r²SCAN run on monoclinic Au5Ga2Ge2 (C2/m, No. 12) finished: Au 5d contribution to N(EF) in states per eV per Au atom = 0.11, Ga 4s contribution to N(EF) in states per eV per Ga atom = 0.13, Ga 4p contribution to N(EF) in states per eV per Ga atom = 0.38, Ge 4s contribution to N(EF) in states per eV per Ge atom = 0.10, Ge 4p contribution to N(EF) in states per eV per Ge atom = 0.49